Calculated properties

Task: estimate the r2SCAN with HSE06 band edges result for Mg substituting for Ga in ordered In0.25Ga0.75N in P3m1 (1b site (1/3, 2/3, 0.26)).
Answer: acceptor level (0/-1) above Ev 0.13 eV and acceptor level (0/-1) below Ec 1.73 eV

Task: estimate the r2SCAN+rVV10 result for the (10-10) surface of NH4In(HPO3)2 in P63mc (ending in O over HP (out of NH2InP), 2 O, 2 H, NHIn (out of NH2InP), O, 2 O, H and H2P2, from the bulk band edges).
Answer: surface EA 3.72 eV

Task: estimate the linear response in r2SCAN result for Er2Ni2Cd in P4/mbm.
Answer: electron-phonon coupling constant λ 0.51

Q: What does r2SCAN give for PtSiO4 in P-1?
A: The ΔEf is -1.74 eV/atom.

Task: estimate the r2SCAN with spin–orbit coupling result for NaLiZrSe3 in P21/m.
Answer: r²SCAN bandgap including SOC 1.38 eV

Task: estimate the r2SCAN+U+rVV10 result for Rb2CuVCl6 in P-3m1.
Answer: electron density-of-states effective mass 0.79 m₀, 300 K effective density of conduction-band states NC 1.8e+19 per cm³, gap to the next-higher conduction band in the same spin channel 1.94 eV, energy offset to the CBM of the other spin channel 1.47 eV, hole mass 14 m₀ and mdh* 13 m₀

Task: estimate the r2SCAN with HSE06 band edges result for interstitial Si in K2Ca6Si4O15 in P2/c.
Answer: FWHM at room temperature of the luminescence from electron capture by a centre of charge +4 0.96 eV

Q: What does PET-OMat-S (machine-learned potential) give for ordered Sn2PbS1.5Te1.5 in P3m1?
A: The frequency of the lowest Γ-point optical mode (negative values denote imaginary frequencies) is -51.90 cm-1.

Task: estimate the PBEsol result for ordered Mg0.75Cd0.25Te0.25S0.75 in R3m (uniaxial strain ε = -0.5% along [11-20]).
Answer: calculated smallest direct gap 1.619 eV

Task: estimate the r2SCAN result for a (111)-oriented YPaO4 surface in I41/amd.
Answer: surface energy σ 1.13 J/m2

Q: What does r2SCAN with HSE06 band edges give for Mo3Si in contact with Si(100), with interfacial H (remark: this method failed its lab check)?
A: The Schottky barrier to the conduction band is 0.58 eV and the Schottky barrier to the valence band is 0.53 eV.

Task: estimate the r2SCAN result for ScGa2N3 in Imm2.
Answer: calculated smallest direct gap 3.019 eV

Task: estimate the r2SCAN result for La3RuPt in Pnma.
Answer: calculated fundamental gap including spin–orbit effects 0.00 eV

Q: What does r2SCAN give for Mg2NiRuAs2 in Ibam?
A: The resistivity–mean free path product along the worst axis is 23.6 ×10⁻¹⁶ Ω m².

Q: What does r2SCAN with HSE06 band edges give for a Hg monovacancy in ordered Mg0.75Hg0.25S in P-43m (remark: further charges may be stable)?
A: The number of unpaired spins in charge state +3 is 1, the number of unpaired spins in charge state +2 is 0.00, the number of unpaired spins in charge state -1 is 1 and the number of unpaired spins in charge state -2 is 0.00.

Q: What does r2SCAN give for La2InO2 in I4/mmm?
A: The 5p orbital population per In atom (occupied states) is 2.1, the occupied In 5p band center relative to the valence band maximum is -0.93 eV, the 2p orbital population per O atom (occupied states) is 4.7 and the occupied O 2p band center relative to the valence band maximum is -4.57 eV.

Q: What does r2SCAN give for YAu3Al3 in P21/m?
A: The C11 is 129 GPa, the C12 is 87.2 GPa, the C13 is 84.6 GPa, the C22 is 188 GPa, the C23 is 73.8 GPa and the C33 is 179 GPa.

Q: What does HSE06 give for Ba5Cr5O14 in C2/m?
A: The calculated energy gap is 1.86 eV.

Task: estimate the r2SCAN result for MnGe2 in C2/m.
Answer: ΔEf 0.10 eV/atom

Q: What does r2SCAN give for a (001)-oriented Gd2Ir3Al9 surface in Cmcm (terminated by Gd2Al3 over 2 Al and, on the other side, terminated by 2 Al over Al)?
A: The surface energy averaged over both terminations is 1.77 J/m2 and the half the trace of the mean surface stress tensor (tensile positive) is 1.7 N/m.

Q: What does r2SCAN give for the Ag 3d core level of 3R-AgInO2 (reference: silver, in space group 225)?
A: The EB measured from E_VBM is 367.30 eV, the core-level binding energy shift is -1.00 eV, the core-level shift excluding final-state screening is -1.94 eV and the final-state part of the XPS binding energy shift is 0.94 eV.

Q: What does r2SCAN give for a (100)-oriented Sr(NO2)2·H2O surface in P21 (terminated by 2 O (out of O2H) over 2 N (out of N2O), O (out of N2O), N, H (out of O2H) and 2 O, from the bulk band edges)?
A: The surface EA is 4.65 eV.

Q: What does r2SCAN+U shifted to the HSE06 gap give for MgV3O(PO4)3 in P21?
A: The calculated E_onset − Eg is 0.00 eV, the direct absorption edge (α = 10 μm⁻¹) is 2.76 eV, the direct optical absorption coefficient α at λ = 589 nm is 0.00 per μm and the ideal solar cell efficiency for a 0.5 μm thick absorber with direct absorption only is 14.8 %.

Task: estimate the r2SCAN result for NbW2Mo3 in Imma.
Answer: interband imaginary permittivity ε″ at 0.5 eV 30, interband imaginary permittivity ε″ at 0.75 eV 22, interband imaginary permittivity ε″ at 1 eV 29, interband imaginary permittivity ε″ at 1.25 eV 33, interband imaginary permittivity ε″ at 1.5 eV 33 and interband imaginary permittivity ε″ at 2 eV 27